Computed values

[PBEsol+DMFT] RhAg4 (No. 87): largest persistent d-electron local moment in the paramagnet = 0.174 Bohr magnetons, maximum instantaneous local moment of a d shell = 1.137 Bohr magnetons, quasiparticle mass enhancement = 1.257
[r2SCAN meta-GGA] MoRhPt2 (No. 25): ΔEf = -0.3 eV/atom
[r2SCAN meta-GGA] ZrTi2NiPd3As4 (No. 6): single-crystal elastic constant C46 = -1.6 GPa
[r2SCAN meta-GGA] β1-NiZn (P4/mmm): critical temperature for superconductivity with Coulomb parameter μ* = 0.10 = 0.00 K, critical temperature for superconductivity with Coulomb parameter μ* = 0.16 = 0.00 K
[PBEsol+SOC] LuVCo4 (No. 216) (remark: doubtful): average DOS within approximately ±0.4 eV of the Fermi level = 1.517 states/eV per atom, largest local magnetic moment (spin contribution) = 1.101 Bohr magnetons, maximum absolute site-resolved orbital moment m_orb = 0.053 Bohr magnetons
[r2SCAN meta-GGA] Sr2PaN3 (No. 70): hull distance = 0.0 meV atom⁻¹, cohesion energy = 5.55 eV/atom, D_calc = 7.17 g/cm³, formation enthalpy with spin-orbit coupling = -1.513 eV/atom
[r2SCAN meta-GGA] Hg (No. 191) (remark: metallic, and in good metals electrons carry most of the heat): Pugh's ductility index (B/G) = 7.27, longitudinal sound velocity = 1.38 km s⁻¹, vt = 0.47 km s⁻¹, vm = 0.54 km s⁻¹, Debye temperature (ΘD) = 53 K, κL,min = 0.14 W/(m·K) [measured: Hg (solid): Debye temperature 71.9 K (low temperature limit); Hg (solid, R-3m): longitudinal speed of sound 1.7 km/s (solid, probably near melting point)]
[r2SCAN+rVV10] Re3HSe4 (No. 12): ΔEf = -0.4 eV/atom